Computed values

Formula, Symmetry, Case, Functional, Remark, Electronic heat capacity coefficient γ [mJ/(mol K²)], measured
cubic IrCoZnGa intermetallic, "F-43m, no. 216", -, PBEsol+DMFT, -, 4.572, -
Ba2Rh, Fm-3m, -, PBEsol+DMFT, -, 6.666, -
tetragonal Nb2CrRu intermetallic, "P4/mmm, no. 123", "(110) face, 8.7-Å-thick slab", PBEsol+DMFT, -, 17.024, -
rhombohedral PdNi3 intermetallic, "R-3m, no. 166", -, PBEsol+DMFT, -, 96.72, -
orthorhombic RuNiPt4 intermetallic, "Amm2, no. 38", -, PBEsol+DMFT, -, 32.850, -
cubic TaFe4Zn intermetallic, "F-43m, no. 216", -, PBEsol+DMFT, -, 48.426, -
tetragonal TiCo3 intermetallic, "I4/mmm, no. 139", -, PBEsol+DMFT, -, 20.480, -
Nb3MoO6, R3, -, PBEsol+DMFT, -, 22.29, -
tetragonal FeCo3 intermetallic, "P4/mmm, no. 123", -, PBEsol+DMFT, not the ground state, 44.36, -
tetragonal TaRh2Al5 intermetallic, "I4/mmm, no. 139", -, PBEsol+DMFT, -, 3.272, -
monoclinic CoTi2S4 (cobalt titanium sulfide), "C2/m, no. 12", under an applied pressure of 6 GPa, PBEsol+DMFT, -, 18.480, -
tetragonal TaNi intermetallic, "P4/nmm, no. 129", -, PBEsol+DMFT, -, 2.892, -
monoclinic Rh2Co intermetallic, "C2/m, no. 12", -, PBEsol+DMFT, -, 30.96, -
tetragonal Ba3Ti2O6 (barium titanium oxide), "I4/mmm, no. 139", -, PBEsol+DMFT, -, 14.98, -
monoclinic TaV3Ga4 intermetallic, "Cm, no. 8", -, PBEsol+DMFT, -, 10.592, -
monoclinic Zr3TiP2Se4, "Pm, no. 6", -, PBEsol+DMFT, -, 8.32, -
tetragonal Ti6Nb2PdPt3 intermetallic, "I4mm, no. 107", -, PBEsol+DMFT, -, 40.84, -
RhCoZnAl, F-43m, "(110) surface, 8.2 Å film", PBEsol+DMFT, -, 30.208, -
cubic NiSiP, "F-43m, no. 216", fixed NiAlP cell, PBEsol+DMFT, -, 4.050, -
orthorhombic Y2Ni2Al intermetallic, "Immm, no. 71", -, PBEsol+DMFT, -, 8.705, -
Cr2GaC MAX phase, P63/mmc, +1% uniaxial strain along [0001], PBEsol+DMFT, -, 10.344, "unstrained Cr2GaC (Cr2AlC type, P63/mmc): Sommerfeld coefficient = 20.248 mJ/(mol K²) (specific heat)"
Rh2CoSe6 (rhodium cobalt selenide), -, "(100)-oriented film, ca. 9 Å thick, in the ordered crystal's own setting, outermost Se sites occupied by Te", PBEsol+DMFT, -, 21.204, -
orthorhombic Mg4CuS5 (magnesium copper sulfide), "Immm, no. 71", -, PBEsol+DMFT, -, 6.82, -
rhombohedral Pd3S2 (palladium sulfide), "R32, no. 155", -, PBEsol+DMFT, -, 4.870, -
orthorhombic ordered Fe3Al0.5Ga0.5, "Amm2, no. 38", -, PBEsol+DMFT, -, 78.16, -
tetragonal ordered Mo0.125W0.875, "P4/mmm, no. 123", -, PBEsol+DMFT, -, 1.253, -
rhombohedral PdAu2 intermetallic, "R-3m, no. 166", "(11-20) face, 4.3-Å-thick slab", PBEsol+DMFT, "doubtful: the k-mesh, or the interpolation on it, may be too coarse", 3.621, -
TiTaSi, P4/nmm, -, PBEsol+DMFT, -, 4.491, -
cubic Ta3NbFe4Co4Ga4, "P-43m, no. 215", (111)-plane biaxial strain: -3%, PBEsol+DMFT, -, 85.39, -
rhombohedral V3W2C2N3, "R3m, no. 160", -, PBEsol+DMFT, -, 21.84, -
orthorhombic VPd intermetallic, "Pmma, no. 51", uniaxially strained by +0.75% along [100], PBEsol+DMFT, -, 9.428, -
rhombohedral Nb2WB6 (niobium tungsten boride), "R-3m, no. 166", -, PBEsol+DMFT, -, 9.009, -